First-principles data

[PET-OMat-S (machine-learned potential)] Co2 Fe1 Ni1 in P4/mmm, no. 123: cell volume (Z = 1) = 44.04 Å³
[r2SCAN+D3(BJ)] Lu1 Mg3 N3 O3 Y2 in C2/m, no. 12: cell volume = 294.7 Å³, number of atoms in the cell = 24
[SevenNet-0 (machine-learned potential)] Lu1 N2 Ta1 in P63/mmc, no. 194: cell volume = 93.50 Å³, number of formula units Z = 2
[r²SCAN] Hf2 N2 Ni1 in P-3m1, no. 164: cell volume = 71.35 Å³, number of formula units Z = 1
[MACE-MPA-0 (machine-learned potential)] Mg1 Rh1 Zn1 in Imma, no. 74: cell volume (12 atoms) = 194.3 Å³
[PBE] Se1 Si1 Sr3 in P3m1, no. 156: cell volume = 176.8 Å³, number of atoms in the cell = 5
[r²SCAN] Ba1 Be4 O5 in Cmcm, no. 63: cell volume (40 atoms) = 373.2 Å³
[PBEsol] ordered Ga0.5Al0.5Sb in P3m1, no. 156: cell volume = 115.8 Å³, number of atoms in the cell = 4